Calculated properties

Compound  Symmetry  Case  Theory  Remark  Calculated E_gap [eV]  experiment
LiIn(CO3)2  R-3  -  HSE06  -  5.41  -
C2H8Cl3CuN  C2/c  -  HSE06  -  2.88  -
UAgAl intermetallic  P6_3/mmc  -  PBEsol+SOC  -  0.00  -
lithium chromium protactinium nitride Li2Cr3PaN6  C2/m  -  HSE06  -  0.07  -
Ba8MgAu2 intermetallic  C2/m  -  r2SCAN  -  0.00  -
MnCo2Pb3 intermetallic  Cmmm  lattice fixed to that of MnCo2Sn3  HSE06  doubtful: it relaxed to a cell whose proportions differ from the given one's by over 8%  0.00  -
AsPRu  P2/m  -  DD-r2SCANH with spin-orbit coupling  -  0.55  AsPRu (phase not stated): optical gap = 0.8 eV (298 K, approximate, sintered powder, diffuse reflectance)
SrVO3Cl  Pnma  -  HSE06  -  3.43  -
barium hafnium antimonide BaHfSb2  R-3m  lattice fixed to that of BaHfAs2  HSE06  -  0.00  -
Ca3GeAs4  Pnma  -  r2SCAN+rVV10  -  0.81  -
yttrium palladium silicide YPd2Si  P6_3/mmc  -  SOGGA  -  0.00  -
C2SeTeY4  P-6m2  -  r2SCAN  -  0.00  -